First-principles data

LiSrNd3TiO8 [Cm] was studied in G0W0 from r²SCAN (remark: 4f levels left out), where its minimum direct gap from r²SCAN-based G₀W₀ equals 5.23 eV and its energy difference between the lowest direct and fundamental quasiparticle gaps (G₀W₀, r²SCAN starting point) equals 0.02 eV.

Within G0W0 from r²SCAN, the lanthanum gallium aluminum nitride La2Ga3AlN6 [#1] (start: r²SCAN) is found to have a minimum direct gap from r²SCAN-based G₀W₀ of 3.18 eV and an energy difference between the lowest direct and fundamental quasiparticle gaps (G₀W₀, r²SCAN starting point) of 0.32 eV.